We ran an independent-particle absorption spectrum (r²SCAN, shifted to G0W0's gap) on RbLaO<sub>2</sub> [#166] and found that its spread of the onset of absorption between polarisations is 0.19 eV and its computed height of the onset of absorption above the band gap is 0.05 eV.
We ran DFT (r2SCAN) on Na<sub>6</sub>Ru<sub>3</sub>O<sub>10</sub> [#5] and found that its density is 4.36 g/cm³ and its cohesive energy is 4.34 eV/atom.
We ran DFT (r2SCAN) on NaAgF<sub>2</sub> [#194] and found that its net moment is 0.00 μB/atom.
When ordered Rb0.2K0.8Cl [I4/m] is calculated with r²SCAN+rVV10, the density is 1.99 g/cm³, the energy above competing phases is 44 meV/atom and the cohesive energy is 3.35 eV/atom.
When Ba<sub>3</sub>Al<sub>2</sub>Si<sub>2</sub>H<sub>2</sub> [#166] is calculated with r²SCAN+rVV10, the volume is 25.0 Å³/atom.
We ran DFT (PBE) on L12 Ni<sub>3</sub>Ge (+2.4% [111] uniaxial strain, lateral dimensions fixed) and found that its computed band gap is 0.00 eV.
When UAl<sub>2</sub>Si<sub>2</sub> [#65] is calculated with DFT (r2SCAN), the density is 6.55 g/cm³, the energy above competing phases is 178 meV/atom, the cohesive energy is 4.48 eV/atom and the states at Fermi level is 0.58 per eV per atom.
When SbCl<sub>3</sub> [#161] is calculated with PBE+D3, averaged at 300 K, the mean hole mass is 0.72 mₑ.
We ran DFT (r2SCAN) on Li<sub>4</sub>Pt<sub>4</sub>BeB [#83] (remark: relaxed again into space group P4/m) and found that its phonon-limited resistivity at 300 K along the best direction in r2SCAN is 6.44 μΩ cm, its ratio of the highest to the lowest resistivity by direction in r2SCAN is 2.01, its phonon-limited resistivity at 77 K by Ziman's formula in r2SCAN is 1.47 μΩ cm, its rise of the phonon-limited resistivity with temperature at 300 K is 0.406 % per K, its Drude lifetime of the electrons at 300 K in r2SCAN is 42.8 fs and its plasma energy in r2SCAN is 3.44 eV.
We ran DFT (r2SCAN) on Ba<sub>4</sub>SnS<sub>5</sub> [#166] and found that its net moment is 0.00 μB/atom.
We ran DFT (r2SCAN) on Sr<sub>2</sub>MnTaO<sub>6</sub> [#87] and found that its volume is 12.5 Å³/atom.
We ran r²SCAN+rVV10 on Rb<sub>2</sub>VBr<sub>4</sub>Cl<sub>2</sub> [#139] and found that its computed band gap is 0.63 eV.